Calculated properties

With r²SCAN+rVV10, we obtain for SrLa2SnO in P4/mmm a Fermi-level DOS projected onto Sr 4d orbitals (per eV per Sr atom) of 0.51, a Fermi-level DOS projected onto La 5d orbitals (per eV per La atom) of 1.06, a Fermi-level DOS projected onto La 4f orbitals (per eV per La atom) of 0.17, a Fermi-level DOS projected onto Sn 5s orbitals (per eV per Sn atom) of 0.013, a Fermi-level DOS projected onto Sn 5p orbitals (per eV per Sn atom) of 0.21 and a Fermi-level DOS projected onto O 2p orbitals (per eV per O atom) of 0.035. Calculations on SrLaPSe in R3m, No. 160 with DFT (r2SCAN) yield a powder d_eff of 9.81 pm/V, a maximum SHG coefficient d for parallel pump and harmonic polarizations of 13.7 pm/V and a Miller's ratio of 0.038 pm/V.